r²SCAN gives YSrS₂ (R-3m) an energy above hull of 29 meV/atom, a cohesive energy of 5.29 eV/atom, a states at Fermi level of 0.35 per eV per atom, an unenhanced Sommerfeld coefficient of 3.32 mJ/(mol K²) and a density of 4.20 g/cm³. r²SCAN gives RhV₂Ge (P2₁/m) an energy above hull of 49 meV/atom, a cohesive energy of 5.10 eV/atom, a states at Fermi level of 0.72 per eV per atom, an unenhanced Sommerfeld coefficient of 6.80 mJ/(mol K²) and a density of 8.41 g/cm³. r2SCAN+rVV10 gives melt-quenched amorphous Ge₄₇Te₂₃Se₃₀ (at.%) (remark: a learned potential made the glass) a vibrational entropy at 300 K of 5.11 k_B per atom and a zero-point energy of 23.9 meV/atom. r²SCAN predicts that SnInZnS₄ (Imma) has an energy above hull of 87 meV/atom, a cohesive energy of 3.35 eV/atom, a states at Fermi level of 0.28 per eV per atom, an unenhanced Sommerfeld coefficient of 4.62 mJ/(mol K²), a density of 4.59 g/cm³ and a formation energy with spin-orbit coupling of -0.639 eV/atom. PBEsol+DMFT gives Ni₄W (I4/mmm) an electronic heat capacity coefficient γ of 30.720 mJ/(mol K²). r²SCAN predicts that Np₂ClF₆ (Immm) has an energy above hull of 27 meV/atom, a cohesive energy of 5.52 eV/atom, a states at Fermi level of 0.55 per eV per atom, an unenhanced Sommerfeld coefficient of 11.61 mJ/(mol K²), a density of 7.41 g/cm³ and a formation energy with spin-orbit coupling of -3.777 eV/atom. PBEsol+DMFT gives Ga₅FeZr (P4/mmm) an electronic heat capacity coefficient γ of 6.972 mJ/(mol K²). r²SCAN gives Ba3Sr7Ca2 (P2/m) an energy above hull of 63 meV/atom, a cohesive energy of 1.85 eV/atom, a states at Fermi level of 0.83 per eV per atom, an unenhanced Sommerfeld coefficient of 23.5 mJ/(mol K²) and a density of 2.65 g/cm³.